{"compound": "nowackiite (Cu6Zn3As4S12)", "method": "r²SCAN", "V_zz(Zn) [×10²¹ V/m²]": -1.36, "η of the EFG at Zn": 0.18, "magnitude of the Zn quadrupole coupling constant [MHz]": 4.00, "highest-frequency Zn NQR line [MHz]": 1.19}